Task: estimate the r2SCAN result for Pd5Ni2Fe (space group Pbam).
Answer: ΔHf -0.07 eV/atom

Task: estimate the r2SCAN result for Cm5PS4 (space group R-3m).
Answer: ΔHf -2.07 eV/atom

Q: What does r2SCAN give for fcc Fe?
A: The ΔHf is 0.10 eV/atom.

Task: estimate the PBEsol result for Sn2AgPdCa (space group C2).
Answer: ΔHf -0.50 eV/atom

Task: estimate the HSE06 result for Al2Sr3O6 (space group I4/mmm).
Answer: ΔHf -2.98 eV/atom
In the lab, Al2Sr3O6 (Pa-3) shows a formation enthalpy of -3544.7 kJ/mol, or -3.3398 eV/atom (298 K).

Task: estimate the r2SCAN result for Ga2SrBa (space group C2).
Answer: ΔHf -0.48 eV/atom

Task: estimate the BLYP result for SnNiIn (space group F-43m).
Answer: ΔHf 0.05 eV/atom

Task: estimate the r2SCAN result for RhCeSe3 (space group Pnma).
Answer: ΔHf -1.37 eV/atom

Q: What does r2SCAN give for Ni2Pt4RuMnFe4 (space group P4mm)?
A: The ΔHf is -0.21 eV/atom.

Task: estimate the r2SCAN+rVV10 result for GdTmH2Cl4 (space group P-6m2).
Answer: ΔHf -2.10 eV/atom

Task: estimate the r2SCAN result for SnMg4Sr4Ge3 (space group Pm).
Answer: ΔHf -0.63 eV/atom

Q: What does WC give for Cr3WNb4N4 (space group Amm2) (remark: doubtful: it includes the strain energy of another functional's geometry)?
A: The ΔHf is -1.01 eV/atom.

Q: What does r2SCAN give for Bi2Ni3S2 (space group C2/m)?
A: The ΔHf is -0.32 eV/atom.

Q: What does HSE06 give for Cd2Zn2Ca3 (space group Immm)?
A: The ΔHf is -0.26 eV/atom.

Task: estimate the MACE-MPA-0 (machine-learned potential) result for MnAg2BaS4 (space group I222) (remark: doubtful: it relaxed to a cell whose proportions differ from the given one's by over 8%).
Answer: ΔHf -0.73 eV/atom

Task: estimate the r2SCAN result for ThPt2Se4 (space group P4/mnc).
Answer: ΔHf -0.97 eV/atom